DFT-r2SCAN run on N₁₃PbTi₁₃ (space group No. 129) finished: net moment per formula unit = 0.00 μB
r2SCAN+rVV10 run on CrS₆Ti₂ (space group No. 12) finished: net moment per formula unit = 2.33 μB
DFT-r2SCAN run on CoO₄PdZn (space group No. 74) finished: net moment per formula unit = 0.00 μB
DFT-PBEsol run on CoFeNi₆ (space group No. 123) finished: net moment per formula unit = 8.29 μB
DFT-r2SCAN run on BiO₈SmV₂ (space group No. 82) (remark: 4f moments left out) finished: net moment per formula unit = 0.00 μB
r2SCAN+rVV10 run on AsIO₆ (space group No. 146) finished: net moment per formula unit = 0.00 μB
DFT-r2SCAN run on MgZn2TeO6 (space group R3) finished: net moment per formula unit = 0.00 μB
DFT-r2SCAN run on As₂Cs₂Li₂Se₂W (space group No. 13) finished: net moment per formula unit = 0.00 μB